DFT results

| Crystal | Symmetry | System | Theory | Remark | Surface energy [J/m²] |
|---|---|---|---|---|---|
| SrRh2Bi2 | No. 129 | (101) face | r2SCAN meta-GGA | - | 0.73 |
| Mn4Al11 | No. 2 | (100) face, half a layer of Al termination above Al and 2 Al | r2SCAN meta-GGA | - | 1.52 |
| TmNi2Al3 | No. 191 | (10-10) face, half a layer of Al termination above Ni | r2SCAN meta-GGA | - | 1.82 |
| Ca5Zn4 | No. 12 | (010) face, Ca5Zn4 termination above Ca5Zn4 | r2SCAN meta-GGA | - | 0.70 |
| MgSeO3 (magnesium selenite) | No. 62 | (001) face | r2SCAN meta-GGA | - | 0.35 |
| Sr2CuTeO6 | I4/m | (100) surface | r2SCAN meta-GGA | - | 1.23 |
| Zr4NbGa3 | No. 140 | (100) face, Zr termination above Ga | r2SCAN meta-GGA | - | 1.94 |
| Na4AgF5 | No. 71 | (010) face | r2SCAN meta-GGA | - | 0.33 |
| AgCuGa2Te2S2 | C2 | (11-1) surface | r²SCAN+rVV10 | - | 0.50 |
| Mn2FeIr | No. 152 | (01-11) face | r2SCAN meta-GGA | - | 2.21 |
| LaNbMnGe2 | No. 119 | (100) face, slab thickness = 4.0 Å | HSE12 | doubtful: it includes the strain energy of another functional's geometry | 1.69 |
| Nb5B2N2 | Cmmm | (010) surface | r2SCAN meta-GGA | - | 2.24 |